DFT results

wurtzite CdTe in P63mc; r2SCAN0; conventional cell volume: 139.3 Å³; number of formula units Z: 2
MoNb2C in Cmcm; r²SCAN; cell volume V: 225.7 Å³; number of atoms in the cell: 16
LaScGa2Al2 in P-3m1; r²SCAN; volume of the conventional unit cell: 123.8 Å³; number of formula units Z: 1; volume per atom: 20.64 Å³
InGa2SbAs2 in P3m1; MACE-MPA-0 (machine-learned potential); volume of the conventional unit cell (Z = 1): 167.2 Å³
skutterudite CeRu4P12; PBE0; unit cell volume (34 atoms): 515.4 Å³; volume per atom: 15.16 Å³
zinc-blende SiGe in F-43m; PET-OMat-S (machine-learned potential); unit cell volume: 175.6 Å³; number of formula units Z: 4
LuBiV2O8 in I-4; MACE-MPA-0 (machine-learned potential); cell volume V (24 atoms): 298.8 Å³
NbCrN in P4/nmm; r²SCAN; unit cell volume (Z = 2): 66.61 Å³
Hf2MnFe3 in R-3m; r²SCAN (remark: doubtful); unit-cell volume (hexagonal axes): 263.3 Å³; number of formula units Z: 3
HfLi4Hg in C2/m; r²SCAN; unit cell volume: 224.1 Å³; number of formula units Z: 2; volume per atom: 18.68 Å³
TiO2(B) in C2/m; HSE06; cell volume (24 atoms): 282.5 Å³; volume per atom: 11.77 Å³
NbHf3Se2Te6 in P3m1; rev-vdW-DF2; volume of the unit cell: 336.5 Å³; number of atoms in the cell: 12
LaScIrO6 in C2/m; r²SCAN; volume of the conventional unit cell (Z = 4): 493.6 Å³
FeNi12Ge3 in P4/mmm; r²SCAN; volume of the conventional unit cell (16 atoms): 176.0 Å³; volume per atom: 11.00 Å³
Mg3Ga in Pm-3m; WC; cell volume V: 81.82 Å³; number of atoms in the cell: 4
HfAuPtZn in F-43m; SOGGA11; cell volume V (Z = 4): 275.8 Å³
Hf2Si in I4/mcm; HSE06; volume of the conventional unit cell (Z = 4): 221.3 Å³
Ba2ErPaO6 in C2/m; r2SCAN+rVV10; volume of the unit cell (20 atoms): 327.4 Å³
MoCu3 in Fm-3m; PBEsol; conventional cell volume: 198.7 Å³; number of formula units Z: 4
HfTiNiSi3 in Amm2; MACE-MPA-0 (machine-learned potential); unit cell volume (Z = 2): 179.0 Å³
fcc Ca in Fm-3m; revPBE; cell volume: 175.7 Å³; number of atoms in the cell: 4
CdCr2S4 thiospinel; revPBE; volume of the unit cell (Z = 8): 1124 Å³
Y2ZrC3 in C2/m; r²SCAN; cell volume V: 182.2 Å³; number of atoms in the cell: 12
In6AlGaPtO8 in F-43m; HSE06; volume of the unit cell (Z = 4): 993.7 Å³; volume per atom: 14.61 Å³